orthorhombic CsScVF6 (space group Imma, No. 74) | r2SCAN+U | average volume of cesium atoms by Bader partitioning 40.2 Å^3 | average volume of scandium atoms by Bader partitioning 8.0 Å^3 | average volume of vanadium atoms by Bader partitioning 10.4 Å^3 | average volume of fluorine atoms by Bader partitioning 15.9 Å^3